DFT results

Within r²SCAN, orthorhombic TlPS3 (Immm) is found to have a lowest zone-center optical phonon frequency (negative if imaginary) of 20.24 cm^-1, a mean clamped-ion dielectric constant of 5.350 and an isotropically averaged refractive index n(λ → ∞) of 2.313.

Within r²SCAN, PbMgSeTe (R3m) is found to have a lowest zone-center optical phonon frequency (negative if imaginary) of 57.21 cm^-1.

Within vdW-DF3-opt1, Be3ZnSe4 (P-43m) (at 10 GPa) is found to have a lowest zone-center optical phonon frequency (negative if imaginary) of 92.18 cm^-1.

Within SOGGA11, ZrSiC2 (P3m1) (at 2.5 GPa) is found to have a lowest zone-center optical phonon frequency (negative if imaginary) of 170.3 cm^-1.

Within SG4, trigonal In2Ga2As3Sb (P3m1) is found to have a lowest zone-center optical phonon frequency (negative if imaginary) of 27.39 cm^-1.

Within GGA-PBEsol, tetragonal PdPtB2 (I-4m2) (under 4.5 GPa) is found to have a lowest zone-center optical phonon frequency (negative if imaginary) of 111.0 cm^-1.

monoclinic GeSSe (Cc) was studied in PET-MAD-S 1.6 (machine-learned potential), where its lowest zone-center optical phonon frequency (negative if imaginary) equals 71.12 cm^-1, its average lattice thermal conductivity at 300 K equals 5.600 W m-1 K-1 and its average lattice thermal conductivity of the isotopically pure crystal at 300 K equals 5.798 W m-1 K-1.

Within GGA-PBEsol, tetragonal HfTi4MoN6 (P4/mmm) is found to have a lowest zone-center optical phonon frequency (negative if imaginary) of 66.58 cm^-1.